First-principles data

strontium calcium yttrium sulfide (SrCaY₂S₄) [P2/m] was studied in r²SCAN, where its mean Bader charge (Sr) equals 1.41 e, its mean Bader charge (Ca) equals 1.45 e, its mean Bader charge (Y) equals 1.82 e and its mean Bader charge (S) equals -1.62 e.

Within r²SCAN, CuAu₃Zn intermetallic [C2/c] is found to have a mean Bader charge (Cu) of 0.36 e, a mean Bader charge (Au) of -0.34 e and a mean Bader charge (Zn) of 0.67 e.